Formula  Space group  System  Theory  Remark  Result
stibioclaudetite (SbAsO3)  P2_1/c  holes  HSE06 + spin-orbit coupling  -  peak τ-scaled power factor σS²/τ at room temperature 15 ×10¹⁰ W/(m K² s); peak τ-scaled power factor σS²/τ at 600 K 25 ×10¹⁰ W/(m K² s); peak τ-scaled power factor σS²/τ at 900 K 28 ×10¹⁰ W/(m K² s)
Ca(PF6)F  P-1  electrons  HSE06 + spin-orbit coupling  -  peak τ-scaled power factor σS²/τ at room temperature 3.3 ×10¹⁰ W/(m K² s); peak τ-scaled power factor σS²/τ at 600 K 9.1 ×10¹⁰ W/(m K² s); peak τ-scaled power factor σS²/τ at 900 K 16 ×10¹⁰ W/(m K² s)
Zn2TeSe  P-4m2  electrons  HSE06 + spin-orbit coupling  -  peak τ-scaled power factor σS²/τ at room temperature 1.5 ×10¹⁰ W/(m K² s); peak τ-scaled power factor σS²/τ at 600 K 4.3 ×10¹⁰ W/(m K² s); peak τ-scaled power factor σS²/τ at 900 K 11 ×10¹⁰ W/(m K² s)
Ba4Au2AsP  P2/m  electrons  HSE06 + spin-orbit coupling  -  peak τ-scaled power factor σS²/τ at room temperature 7.0 ×10¹⁰ W/(m K² s); peak τ-scaled power factor σS²/τ at 600 K 19 ×10¹⁰ W/(m K² s); peak τ-scaled power factor σS²/τ at 900 K 31 ×10¹⁰ W/(m K² s)
calcium gallogermanate  C2  electrons  r2SCAN + spin-orbit coupling  -  peak τ-scaled power factor σS²/τ at room temperature 2.6 ×10¹⁰ W/(m K² s); peak τ-scaled power factor σS²/τ at 600 K 7.1 ×10¹⁰ W/(m K² s); peak τ-scaled power factor σS²/τ at 900 K 13 ×10¹⁰ W/(m K² s)
Cu2HgSiS4  I-42m  electrons  HSE06 + spin-orbit coupling  -  maximum power factor divided by relaxation time at room temperature with a Seebeck coefficient magnitude of at least 100 μV/K 1.9 ×10¹⁰ W/(m K² s); maximum power factor divided by relaxation time at 600 K with a Seebeck coefficient magnitude of at least 100 μV/K 5.5 ×10¹⁰ W/(m K² s); maximum power factor divided by relaxation time at 900 K with a Seebeck coefficient magnitude of at least 100 μV/K 29 ×10¹⁰ W/(m K² s)
Ca3Al2O6  I4/mmm  electrons  HSE06 + spin-orbit coupling  -  maximum power factor divided by relaxation time at room temperature with a Seebeck coefficient magnitude of at least 100 μV/K 3.7 ×10¹⁰ W/(m K² s)
Rb4Mg3H10  Cmce  holes  HSE06 + spin-orbit coupling  -  peak τ-scaled power factor σS²/τ at 600 K 16 ×10¹⁰ W/(m K² s); peak τ-scaled power factor σS²/τ at 900 K 18 ×10¹⁰ W/(m K² s)
La3AuSnS7  P6_3  holes  r2SCAN + spin-orbit coupling  -  peak τ-scaled power factor σS²/τ at room temperature 5.8 ×10¹⁰ W/(m K² s); peak τ-scaled power factor σS²/τ at 600 K 11 ×10¹⁰ W/(m K² s); peak τ-scaled power factor σS²/τ at 900 K 13 ×10¹⁰ W/(m K² s)
LaBiO4  P21/c  electrons  HSE06 + spin-orbit coupling  -  peak τ-scaled power factor σS²/τ at room temperature 3.0 ×10¹⁰ W/(m K² s); peak τ-scaled power factor σS²/τ at 600 K 8.2 ×10¹⁰ W/(m K² s); peak τ-scaled power factor σS²/τ at 900 K 15 ×10¹⁰ W/(m K² s)
RbSb2  C2/m  holes  r2SCAN + spin-orbit coupling  The undoped crystal's own electrons and holes change the coefficient by 10 μV/K or more up to 10¹⁸ per cm³ at 600 K and up to 10¹⁹ at 900 K, and the second set's often at heavier doping and lower temperature too. Those values, of which some even have their sign reversed, hang on the gap, and on giving electrons and holes the same relaxation time. r2SCAN usually makes a gap too narrow. HSE06 gives these bands a gap of 0.83 eV  peak τ-scaled power factor σS²/τ at room temperature 3.7 ×10¹⁰ W/(m K² s); peak τ-scaled power factor σS²/τ at 600 K 10 ×10¹⁰ W/(m K² s); peak τ-scaled power factor σS²/τ at 900 K 16 ×10¹⁰ W/(m K² s)
NH4LiBeF4  Pna2_1  electrons  r2SCAN + spin-orbit coupling  -  peak τ-scaled power factor σS²/τ at room temperature 3.4 ×10¹⁰ W/(m K² s); peak τ-scaled power factor σS²/τ at 600 K 9.4 ×10¹⁰ W/(m K² s); peak τ-scaled power factor σS²/τ at 900 K 18 ×10¹⁰ W/(m K² s)
LaAuO3  Pbcm  holes  HSE06 + spin-orbit coupling  -  peak τ-scaled power factor σS²/τ at room temperature 18 ×10¹⁰ W/(m K² s); peak τ-scaled power factor σS²/τ at 600 K 26 ×10¹⁰ W/(m K² s); peak τ-scaled power factor σS²/τ at 900 K 27 ×10¹⁰ W/(m K² s)
AgCuZnSnTe4  I-4  holes  HSE06 + spin-orbit coupling  -  peak τ-scaled power factor σS²/τ at room temperature 4.8 ×10¹⁰ W/(m K² s); peak τ-scaled power factor σS²/τ at 600 K 15 ×10¹⁰ W/(m K² s); peak τ-scaled power factor σS²/τ at 900 K 32 ×10¹⁰ W/(m K² s)
zinc oxide  P6_3mc  holes  HSE06 + spin-orbit coupling  -  peak τ-scaled power factor σS²/τ at room temperature 14 ×10¹⁰ W/(m K² s); peak τ-scaled power factor σS²/τ at 600 K 36 ×10¹⁰ W/(m K² s); peak τ-scaled power factor σS²/τ at 900 K 56 ×10¹⁰ W/(m K² s)
BaMgZn2F8  P-1  holes  r2SCAN + spin-orbit coupling  -  peak τ-scaled power factor σS²/τ at room temperature 18 ×10¹⁰ W/(m K² s); peak τ-scaled power factor σS²/τ at 600 K 29 ×10¹⁰ W/(m K² s); peak τ-scaled power factor σS²/τ at 900 K 31 ×10¹⁰ W/(m K² s)
chalcopyrite ZnGeSb2  I-42d  holes  r2SCAN + spin-orbit coupling  The undoped crystal's own electrons and holes change the coefficient by 10 μV/K or more up to 10¹⁸ per cm³ at 300 K, up to 10¹⁹ at 600 K and up to 10²⁰ at 900 K, and the second set's often at heavier doping and lower temperature too. Those values, of which some even have their sign reversed, hang on the gap, and on giving electrons and holes the same relaxation time. r2SCAN usually makes a gap too narrow. HSE06 gives these bands a gap of 0.47 eV  peak τ-scaled power factor σS²/τ at room temperature 4.6 ×10¹⁰ W/(m K² s); peak τ-scaled power factor σS²/τ at 600 K 17 ×10¹⁰ W/(m K² s); peak τ-scaled power factor σS²/τ at 900 K 36 ×10¹⁰ W/(m K² s)
AgTeO3  P2_1/m  holes  r2SCAN + spin-orbit coupling  -  peak τ-scaled power factor σS²/τ at room temperature 12 ×10¹⁰ W/(m K² s); peak τ-scaled power factor σS²/τ at 600 K 15 ×10¹⁰ W/(m K² s); peak τ-scaled power factor σS²/τ at 900 K 14 ×10¹⁰ W/(m K² s)
C14 HfAl2  P6_3/mmc  holes  r2SCAN + spin-orbit coupling  The undoped crystal's own electrons and holes change the coefficient by 10 μV/K or more up to 10²¹ per cm³ at 300 K, up to 10²¹ at 600 K and up to 10²¹ at 900 K, and the second set's often at heavier doping and lower temperature too. Those values, of which some even have their sign reversed, hang on the overlap, and on giving electrons and holes the same relaxation time. HSE06 gives these bands no gap  peak τ-scaled power factor σS²/τ at room temperature 12 ×10¹⁰ W/(m K² s); peak τ-scaled power factor σS²/τ at 600 K 11 ×10¹⁰ W/(m K² s)
AgAl5Se8  P-42m  electrons  r2SCAN + spin-orbit coupling  -  maximum power factor divided by relaxation time at room temperature with a Seebeck coefficient magnitude of at least 100 μV/K 5.7 ×10¹⁰ W/(m K² s); maximum power factor divided by relaxation time at 600 K with a Seebeck coefficient magnitude of at least 100 μV/K 24 ×10¹⁰ W/(m K² s)
indium fluoride  R-3c  holes  HSE06 + spin-orbit coupling  -  peak τ-scaled power factor σS²/τ at room temperature 33 ×10¹⁰ W/(m K² s)
Y2SnF8  C2/m  electrons  r2SCAN + spin-orbit coupling  -  peak τ-scaled power factor σS²/τ at room temperature 4.6 ×10¹⁰ W/(m K² s); peak τ-scaled power factor σS²/τ at 600 K 13 ×10¹⁰ W/(m K² s); peak τ-scaled power factor σS²/τ at 900 K 21 ×10¹⁰ W/(m K² s)
Ca3Cu2Zn2P4  P-3m1  electrons  r2SCAN + spin-orbit coupling  The undoped crystal's own electrons and holes change the coefficient by 10 μV/K or more up to 10¹⁹ per cm³ at 300 K, up to 10²⁰ at 600 K and up to 10²⁰ at 900 K, and the second set's often at heavier doping and lower temperature too. Those values, of which some even have their sign reversed, hang on the gap, and on giving electrons and holes the same relaxation time. r2SCAN usually makes a gap too narrow. HSE06 gives these bands a gap of 0.64 eV  peak τ-scaled power factor σS²/τ at room temperature 11 ×10¹⁰ W/(m K² s); peak τ-scaled power factor σS²/τ at 600 K 36 ×10¹⁰ W/(m K² s); peak τ-scaled power factor σS²/τ at 900 K 66 ×10¹⁰ W/(m K² s)
MgZn2(AsO4)2  P2_1/c  holes  r2SCAN + spin-orbit coupling  -  peak τ-scaled power factor σS²/τ at room temperature 15 ×10¹⁰ W/(m K² s); peak τ-scaled power factor σS²/τ at 600 K 16 ×10¹⁰ W/(m K² s); peak τ-scaled power factor σS²/τ at 900 K 15 ×10¹⁰ W/(m K² s)